First-principles data

| crystal | symmetry | system | functional | remark | result | measured |
|---|---|---|---|---|---|---|
| Rb3H2I | P-3m1 | - | r2SCAN+rVV10 | - | electron mass (in the ab plane) 0.60 m_e; electron mass (along c) 0.43 m_e | - |
| tetragonal WSi₂(103) | I4/mmm | - | r2SCAN meta-GGA | - | work function 4.55 eV | WSi2 (I4/mmm): work function = 4.62 eV |
| Mo₂ZrS₃Te₃ | P3m1 | - | r2SCAN+rVV10 | without LO-TO splitting | top optical phonon 364 cm-1 | - |
| LaNiPtSn₂ | P4/nmm | - | r2SCAN meta-GGA | - | energy of formation -0.77 eV/atom | - |
| Zr₃Ir₂CuGa₂Al | Amm2 | - | r2SCAN meta-GGA | - | elastic constant (C11) 201 GPa; elastic constant (C12) 131 GPa; elastic constant (C13) 133 GPa; elastic constant (C22) 268 GPa; elastic constant (C23) 98.6 GPa; elastic constant (C33) 269 GPa | - |
| Zr₂PI₂ | P3̄m1 | - | r2SCAN+rVV10 | - | unscreened plasma energy of free electrons 3.48 eV; least unscreened plasma energy over polarisations 0.54 eV; lowest plasmon 18.34 eV; sunlight absorbed by an opaque piece 61 %; daylight through a 10 nm film 60 %; width of hyperbolic range 0.64 eV | - |
| CsScSSe | R3m | - | DFT (PBEsol) | - | calculated smallest direct gap 2.023 eV | - |
| V2Mn5Co2Al3 | Immm | (001) surface | r2SCAN meta-GGA | - | surface energy 2.06 J/m2 | - |
| Ag₂S | P4/nmm | - | r2SCAN+SOC | - | r2SCAN gap with the coupling 0.64 eV | Ag2S (α, monoclinic): band gap = 1.0 eV (298 K, approximate) |
| SrCaMgAg | F4̄3m | - | r2SCAN meta-GGA | - | energy of formation -0.09 eV/atom | - |
| Ba₃CoN₂O | P4/mmm | - | SevenNet-0 (machine-learned potential) | - | shear modulus (Hill average) 18.54 GPa; Young's modulus (Hill average) 49.31 GPa; elastic constant C11 71.66 GPa; elastic constant C12 36.23 GPa; elastic constant C13 33.55 GPa; elastic constant C33 86.13 GPa | - |
| BaNiF₆ | R3̄m | - | HSE06 hybrid DFT | - | calculated band gap 4.07 eV | - |
| Ba₃NbBi₃O | Pnma | - | HSE06 with spin-orbit coupling | - | calculated band gap 0.76 eV | - |
| cubic LaSe(100)/hexagonal WB₂(0001) stack, lattice match 2 | - | - | r2SCAN+rVV10 | - | work of separation 2.40 J/m²; shortest distance across 2.67 Å; contact potential -4.17 eV | - |
| MgCd₂S₃ | Imm2 | valence-band holes | HSE06+SOC | - | highest power factor over relaxation time (300 K) 16 ×10¹⁰ W/(m K² s); highest power factor over relaxation time (600 K) 47 ×10¹⁰ W/(m K² s); highest power factor over relaxation time (900 K) 75 ×10¹⁰ W/(m K² s) | - |
| CaYNi₄P₄ | P4/mmm | - | r2SCAN meta-GGA | - | volume 14.0 Å³/atom | - |